Calculated properties

r²SCAN gives BaPtP₂O₈ (C2/m) a modulus of rigidity of 40.5 GPa, a Young's modulus of 103 GPa, a Poisson coefficient of 0.27, a density of 5.34 g/cm3, a bulk modulus (K) of 65.1 GPa and an A^U of 0.97.